First-principles data

| Formula | Symmetry | Case | Theory | Remark | Result |
|---|---|---|---|---|---|
| Sr2Ca(PO4)2 | R-3m | (0001) surface, ending in Sr over 3 O | r2SCAN meta-GGA | - | shift of the outer Sr atoms toward the vacuum, relative to the slab midplane -0.17 angstrom |
| O4 Ti1 V2 | Imma | start: r²SCAN+U | spin-polarised G₀W₀@r2SCAN+U (with PBEsol+U's spin-orbit coupling added) | - | CBM spin splitting (G0W0+SOC, r²SCAN+U starting point) 0.21 eV; energy of the lowest empty d state above the CBM (G0W0 on r2SCAN+U, with SOC) 0.00 eV |
| ordered InP0.25As0.5Sb0.25 | P-4m2 | - | WC | - | formation energy per atom -0.14 eV per atom |
| Ta15Rh40Ge8 | Cm | - | revTPSS | - | formation energy per atom -0.62 eV per atom |
| Cu2 F2 H3 K1 O8 P2 | C2/m | - | r2SCAN meta-GGA | - | elastic constant C44 22.9 GPa; elastic constant C55 29.4 GPa; elastic constant C66 24.9 GPa; elastic constant C15 19.2 GPa; elastic constant C25 -0.9 GPa; elastic constant C35 4.0 GPa |
| SrMn2ScAsO3 | I4mm | - | a test of r2SCAN's magnetic order (no splitting calculated) | not an altermagnet | average altermagnetic spin splitting (HSE06) 0.000 eV |
| Ag1 La1 Mg1 | P-62m | - | r2SCAN meta-GGA | - | ρ(300 K) 83.0 μΩ-cm |
| BaSbF5 | Pbcm | - | r2SCAN meta-GGA | - | ΔE_hull 0.0 meV atom⁻¹; cohesive energy 4.56 eV per atom; density 4.79 g cm⁻³; formation energy per atom including spin-orbit coupling -3.268 eV per atom |
| ScPt/AlGaN2 (0001) metal-semiconductor junction | - | - | r2SCAN meta-GGA | - | interface energy per unit area 0.51 J m-2 |
| CoAu2Te5 | P-3m1 | - | r2SCAN+rVV10 | - | formation energy per atom -0.04 eV per atom |
| Hf1 O4 Si1 | I41/amd | Al_Si | PBE0 | - | transition level ε(+/0) measured from the VBM 0.58 eV; transition level ε(0/-) measured from the VBM 1.03 eV |
| Ca2Ag2IrO6 | C2/m | - | r2SCAN shifted to the HSE06 gap | - | calculated E_onset − Eg 0.15 eV; threshold energy for direct absorption of 10 per micrometer 2.03 eV; direct-transition absorption coefficient α(589 nm) 15 per μm; ideal solar cell efficiency for a 0.5 μm thick absorber with direct absorption only 28.6 % |
| Ca1 K4 O8 Pu3 | R-3m | - | r2SCAN meta-GGA | - | Pu–O nearest-neighbor distance 2.33 angstrom; Ca–O nearest-neighbor distance 2.43 angstrom; K–O nearest-neighbor distance 2.75 angstrom |
| Pd6Cu2Ag | P-6m2 | - | r2SCAN meta-GGA | - | palladium 4d density of states at the Fermi energy per eV per palladium atom 1.26; copper 3d density of states at the Fermi energy per eV per copper atom 0.37; silver 4d density of states at the Fermi energy per eV per silver atom 0.058 |
| Gd7O12 | R-3 | - | r2SCAN meta-GGA | - | vibrational Helmholtz energy A_vib at 50 K 48 meV atom⁻¹; vibrational Helmholtz energy A_vib at 100 K 46 meV atom⁻¹; vibrational Helmholtz energy A_vib at 200 K 33 meV atom⁻¹; vibrational Helmholtz energy A_vib at 298 K 11 meV atom⁻¹; vibrational Helmholtz energy A_vib at 600 K -96 meV atom⁻¹; vibrational Helmholtz energy A_vib at 1000 K -295 meV atom⁻¹ |
| Ge1 Sb2 Te4 | R3m | Te_Ge, at the allowed chemical potentials that minimize its formation energy | r2SCAN+rVV10 with HSE06 band edges | further charges may be stable | E_f(q = +2, EF = E_VBM) 1.02 eV; E_f(q = +1, EF = E_VBM) 1.07 eV; E_f(q = 0, EF = E_VBM) 0.97 eV |
| Sr2NiHfS5 | Cmc21 | - | r2SCAN meta-GGA | - | largest sphere-integrated spin magnetisation 1.29 μB; E(best non-AM order) − E(best AM order) -14 meV per magnetic atom |
| amorphous Hf71Y29 oxide | - | - | r2SCAN meta-GGA | a learned potential made the glass | static k value 20.415 |
| As2 Mn1 Ru1 Sr1(103) surface | I-4m2 | terminated by a half-occupied layer of Mn over Ru and, on the other side, terminated by a half-occupied layer of Mn over As | r2SCAN meta-GGA | - | mean surface energy γ 0.89 J m-2; directionally averaged mean tensile surface stress f 0.9 N/m |
| C5 Nb5 Ti1 | C2/m | - | r2SCAN meta-GGA | - | elastic constant C44 148 GPa; elastic constant C55 184 GPa; elastic constant C66 141 GPa; elastic constant C15 -21.7 GPa; elastic constant C25 -1.5 GPa; elastic constant C35 27.9 GPa |
| Ag1 Pt2 Sn4 | R-3m | - | r2SCAN meta-GGA | metallic, and in good metals electrons carry most of the heat | ratio of bulk to shear moduli (K/G) 3.18; P-wave velocity VP 3.56 km s⁻¹; transverse speed of sound 1.67 km s⁻¹; vm 1.88 km s⁻¹; ΘD 200 K; κL,min 0.49 W/m·K |
| ThW2SiC | Cmcm | - | Eliashberg theory (on r2SCAN's linear response, with PBEsol's spin-orbit correction) | - | γ (r2SCAN, with SOC correction if any) 6.67 mJ/(mol K²); anisotropic Migdal–Eliashberg critical temperature Tc (r²SCAN, SOC-corrected where applicable) 0.5 K; total EPC strength 0.42; superconducting transition temperature from isotropic Eliashberg theory 0.5 K; clean-limit London penetration depth (r2SCAN, with any spin-orbit correction) 77 nm; clean-limit coherence length (r2SCAN, with any SOC correction) 774 nm |
| monoclinic Li3CrF6 | - | - | HSE06 hybrid DFT | - | largest unsigned sphere-projected magnetic moment among chromium sites 2.42 μB |
| Ga1 Mg1 Zn14 | Amm2 | - | r2SCAN meta-GGA | - | density of states at the Fermi level 0.23 per eV per atom |